Calculated properties

| crystal | symmetry | method | result |
|---|---|---|---|
| As3SbY4 | Pm-3m | vdW-DF-C09 | cell volume V 201.6 Å³; number of atoms in the cell 8 |
| LuScAu2O6 | P2/m | DFT (r2SCAN) | cell volume V (10 atoms) 134.3 Å³ |
| F9LiTe2 | P-1 | DFT (r2SCAN) | cell volume V (Z = 2) 330.5 Å³ |
| In2Mg6Sr | P4/mmm | MS-B86bl | cell volume V 239.0 Å³; number of atoms in the cell 9 |
| Cl3CsTi | P-6m2 | DFT (PBE) | cell volume V 289.3 Å³; number of formula units Z 2 |
| BiGaS2 | P2/c | DFT (PBEsol) | cell volume V 177.5 Å³; number of atoms in the cell 8; volume per atom 22.18 Å³ |
| C2NbW | P-6m2 | SevenNet-l3i5 (machine-learned potential) | cell volume V (8 atoms) 88.36 Å³; volume per atom 11.04 Å³ |
| CuRu3V2 | P4/mmm | OFR2 | cell volume V 77.94 Å³; number of formula units Z 1 |